Q: What does r2SCAN with HSE06 band edges give for an antimony-on-palladium antisite defect (Sb_Pd) in LaPdSbO₆ in #149 (remark: further charges may be stable)?
A: The zero phonon line (hole capture at charge 0) is 2.52 eV, the relaxation energy (hole capture at charge 0) is 1.00 eV, the mean phonon energy (hole capture at charge 0) is 53 meV, the lower bound on the Huang Rhys factor (hole capture at charge 0) is 19.1, the classical barrier to nonradiative capture (hole capture at charge 0) is 0.57 eV and the emission peak if radiative (hole capture at charge 0) is 1.52 eV.

Q: What does r²SCAN give for europium-151 Mössbauer spectra of EuOsO₄ in #2?
A: The mean isomer shift against EuF3 is -1.5 mm/s.

Q: What does r2SCAN+rVV10 give for a CdTe(100)/Y₂Ge₂O₇(001) stack?
A: The shortest distance across is 2.19 Å.

Task: estimate the r2SCAN+U result for CuNiRhO₄ in #74.
Answer: mean Bader charge (Cu) 1.14 e, mean Bader charge (Ni) 1.36 e, mean Bader charge (Rh) 1.58 e and mean Bader charge (O) -1.02 e

Task: estimate the r²SCAN result for SrPd2Ge in Pmmn.
Answer: absorption of a small sphere in water (400 to 700 nm) 29 μm²/μm³ and absorption of a small sphere in water (700 to 1350 nm) 4.4 μm²/μm³

Q: What does HSE give for Sc₆O in #162 (under 2 GPa)?
A: The lowest optical phonon at the zone centre (negative if imaginary) is 150.5 cm⁻¹.

Q: What does r²SCAN give for LaOS in #139?
A: The mean Bader charge (La) is 2.07 e, the mean Bader charge (O) is -1.34 e and the mean Bader charge (S) is -0.74 e.

Task: estimate the r²SCAN result for a neutral O vacancy (4-fold site) in LiO2 in P21/c (24-atom cell).
Answer: net spin moment of the cell 2 μB and largest spin moment on one atom 0.455 μB